Simulation summary

Q: What does r2SCAN+rVV10 give for BaBeCl₄ (space group I4₁/a, No. 88)?
A: The unit cell volume (Z = 4) is 602.6 Å³ and the volume per atom is 25.11 Å³.

Q: What does r2SCAN meta-GGA give for ZrSnO₄ (space group Cmmm, No. 65)?
A: The volume of the conventional unit cell is 450.0 Å³, the number of formula units Z is 6 and the volume per atom is 12.50 Å³.

Q: What does r2SCAN meta-GGA give for Y₃CoAg (space group P1̄, No. 2)?
A: The conventional cell volume is 248.7 Å³, the number of atoms in the cell is 10 and the volume per atom is 24.87 Å³.

Q: What does N12 give for BaSr3Ni4Si4 (space group I4mm)?
A: The volume of the unit cell is 556.6 Å³ and the number of atoms in the cell is 24.